Tl₃LaIn₆Sn₆Te₁₈ in R32; r²SCAN+rVV10; conventional cell volume (hexagonal axes, 102 atoms) 3716 Å³; volume per atom 36.43 Å³
MnCoAl2 in P4/mmm; DFT (r2SCAN); conventional cell volume 49.60 Å³; number of formula units Z 1; volume per atom 12.40 Å³